Simulation summary

PBE+D3(BJ) gives rock-salt sodium chloride a volume of the unit cell of 172.5 Å³ and a number of atoms in the cell of 8.
optB88-vdW gives Au3Li (space group Pm-3m) a unit cell volume of 67.69 Å³ and a number of formula units Z of 1.
r²SCAN gives monoclinic CaY₂Se₄ (space group P2/m, No. 10) a conventional cell volume of 198.8 Å³ and a number of formula units Z of 1.
PBEsol predicts that YPtGa (space group P-62m) has a cell volume V of 171.7 Å³ and a number of formula units Z of 3.
r2SCAN+U gives tetragonal Ra₂Cu₂AmNbO₈ (space group P4/mmm, No. 123) a unit cell volume (Z = 1) of 194.3 Å³.
r2SCAN+rVV10 gives tetragonal K₂CoIO₆ (space group I4/mmm, No. 139) a conventional cell volume (20 atoms) of 242.4 Å³ and a volume per atom of 12.12 Å³.
HSE06 gives cubic Pb₃SnO (space group Pm3̄m, No. 221) a unit cell volume (Z = 1) of 127.3 Å³.
r²SCAN predicts that orthorhombic Mg₃Y₆CuNi₂ (space group Cmmm, No. 65) has a unit cell volume of 572.6 Å³ and a number of atoms in the cell of 24.
LDA predicts that hexagonal CsNbS₂ (space group P6̄m2, No. 187) has a unit cell volume of 84.39 Å³ and a number of atoms in the cell of 4.
r²SCAN predicts that hexagonal SrAuAg (space group P6̄m2, No. 187) has a cell volume V (Z = 1) of 77.60 Å³ and a volume per atom of 25.87 Å³.
r2SCAN+D3(BJ) gives triclinic C₁₇H₁₅AsO₄ (space group P1, No. 1) a volume of the conventional unit cell of 349.5 Å³ and a number of formula units Z of 1.
r2SCAN+rVV10 predicts that monoclinic YCF₇ (space group P2₁, No. 4) has a unit cell volume (Z = 8) of 903.6 Å³.
r²SCAN predicts that ScO (space group Pmmn) has a conventional cell volume of 172.7 Å³, a number of formula units Z of 6 and a volume per atom of 14.39 Å³.
r2SCAN+U gives trigonal LiScVCl₆ (space group P3̄1c, No. 163) a volume of the unit cell (Z = 2) of 398.9 Å³.
HSE06 predicts that monoclinic MgZnMo₂O₈ (space group P2, No. 3) has a unit cell volume of 131.1 Å³ and a number of formula units Z of 1.
vdW-DF3-opt2 gives orthorhombic CdAsP (space group I2₁2₁2₁, No. 24) a conventional cell volume of 285.8 Å³ and a number of atoms in the cell of 12.
PBEsol predicts that monoclinic LaPd₄Al₃ (space group C2/m, No. 12) has a cell volume of 277.3 Å³ and a number of formula units Z of 2.
LAK predicts that trigonal NiPt (space group P3̄m1, No. 164) (remark: doubtful) has a unit cell volume of 57.04 Å³, a number of formula units Z of 2 and a volume per atom of 14.26 Å³.
PBEsol gives orthorhombic Rb₂PdTe₂ (space group Immm, No. 71) a unit cell volume of 342.8 Å³ and a number of atoms in the cell of 10.
PET-OMat-S (machine-learned potential) gives tetragonal Sr₄Mg₅La (space group P4/mmm, No. 123) a unit cell volume of 352.9 Å³ and a number of atoms in the cell of 10.
r²SCAN gives cubic MnAg₇ (space group Fm3̄m, No. 225) a unit cell volume (Z = 4) of 549.4 Å³.
SevenNet-l3i5 (machine-learned potential) predicts that trigonal HfNbCN (space group P3m1, No. 156) has a volume of the unit cell of 46.96 Å³ and a number of formula units Z of 1.
PBEsol gives hexagonal Nb₂Cu (space group P6₃/mmc, No. 194) a unit-cell volume (Z = 2) of 93.59 Å³.
PBEsol predicts that tetragonal KMgSb (space group P4/nmm, No. 129) has a unit cell volume (Z = 2) of 185.6 Å³ and a volume per atom of 30.93 Å³.
PBEsol gives tetragonal CoPtNiAl₃ (space group P4mm, No. 99) a unit cell volume of 74.57 Å³ and a number of atoms in the cell of 6.
r2SCAN+rVV10 gives triclinic BiScO₂ (space group P1̄, No. 2) a cell volume V of 1347 Å³ and a number of atoms in the cell of 72.
r²SCAN gives trigonal YCuTe₂ (space group P3m1, No. 156) a unit cell volume of 112.9 Å³ and a number of atoms in the cell of 4.
r2SCAN+SOC gives tetragonal TaAs₂ (tantalum diarsenide) (space group P4/nmm, No. 129) a cell volume of 106.1 Å³ and a number of atoms in the cell of 6.
PBEsol gives trigonal Hg₃Zn₃SSe₅ (space group P3m1, No. 156) a unit cell volume (12 atoms) of 300.7 Å³.
r2SCAN+rVV10 predicts that Ge3As6S (space group C2/m) has a cell volume (80 atoms) of 1998 Å³.
PET-OMat-S (machine-learned potential) gives tetragonal GdZr₂Pd₂ (space group I4/mmm, No. 139) a unit cell volume (10 atoms) of 230.7 Å³.
r²SCAN gives monoclinic Zr₈Co₂Ru (space group C2/m, No. 12) a cell volume V of 434.5 Å³ and a number of formula units Z of 2.